## Rb2CdFeCl6 (C2/m)
r2SCAN+U+rVV10 results
shortest Fe–Cl bond length: 2.47 Å
shortest Cd–Cl bond length: 2.58 Å
shortest Rb–Cl bond length: 3.26 Å